Simulation summary

r2SCAN+rVV10 gives monoclinic SrIn2USe4 (space group P2/m) a conduction-band effective mass of 2.60 m0. DFT-r2SCAN gives orthorhombic Li2CuF6 (space group Pnnm) a separation of the two highest valence bands in the VBM spin channel of 0.00 eV.